ordered Sn0.25Ge0.75 [P3m1], (11-20) face, H-terminated 4.2 Å slab by DFT (PBEsol) => surface ionization energy 5.3 eV